DFT results

Compound  Symmetry  Case  Functional  Remark  Result
HgTeI  C2/m  -  hybrid DFT (HSE06)  -  computed direct gap E$_{g}$^dir 1.61 eV; bandgap calculated with spin–orbit coupling (SOC) 1.25 eV; computed smallest direct gap including spin–orbit coupling (SOC) 1.55 eV
Al$_{8}$W  #139  +2% (001) biaxial strain, out-of-plane dimension fixed  EAM (force field)  doubtful: it relaxed to a cell whose proportions differ from the given one's by over 8%  strain energy per atom 5.266 meV per atom; mean biaxial stress (tension positive) 2.348 GPa
Zn$_{3}$SSe$_{2}$  #36  -  DFT-PBEsol  -  min. optical phonon freq. at Γ (imag. as negative) 56.16 cm⁻¹; κ$_{l}$,avg (300 K) 14.49 W/mK; lattice thermal conductivity (κ$_{xx}$ + κ$_{yy}$ + κ$_{zz}$)/3 at 300 K with one isotope per element 15.05 W/mK
Ca$_{3}$SiO$_{5}$  #186  (10-10) surface  DFT (r2SCAN)  -  surface ionisation energy 4.8 eV
orthorhombic CrBiO$_{3}$  -  -  r²SCAN+U  -  second-order elastic constant C$_{44}$ 80.7 GPa; second-order elastic constant C$_{55}$ 98.6 GPa; second-order elastic constant C$_{66}$ 101 GPa
Pd$_{2}$Ge  #139  -  DFT (r2SCAN)  -  formation enthalpy -0.4 eV per atom
GaInO$_{2}$  #166  -  HSE06 with spin–orbit coupling  -  S$_{a}$ (undoped, 300 K) 157 uV/K; S$_{a}$ (undoped, 600 K) 106 uV/K; S$_{a}$ (undoped, 900 K) 77 uV/K; undoped c-axis Seebeck coefficient at 300 K -308 uV/K; undoped c-axis Seebeck coefficient at 600 K -293 uV/K; undoped c-axis Seebeck coefficient at 900 K -284 uV/K
Re$_{2}$TaB  #63  -  DFT (r2SCAN)  -  ρ$_{calc}$ 17.93 g/cm³; energy above the lowest-energy combination of other phases 20 meV per atom; cohesive energy per atom 7.78 eV per atom; DOS at E$_{F}$ 0.25 per eV per atom
Nb$_{10}$Ca$_{6}$C$_{15}$  #229  -  DFT (r2SCAN)  -  incompressibility 197 GPa
Ag3Pt  Pm-3m  -  vdW-DF-cx  doubtful: it includes the strain energy of another functional's geometry  formation enthalpy 0.0 eV per atom
Tl$_{2}$TeCl$_{4}$Br$_{2}$  #87  -  PET-OMat-S (machine-learned potential)  -  Γ-point frequency of the computational cell's topmost phonon branch 257.2 cm⁻¹
MoPr$_{2}$B$_{2}$O$_{9}$  #2  point defect Be$_{B}$, site multiplicity 2, Wyckoff letter i, coordinates 0.24, 0.75, 0.84  DD-RSH-CAM  4f levels left out  (+/-) charge transition level above the VBM 2.63 eV; (+/-) charge transition level below the CBM 3.82 eV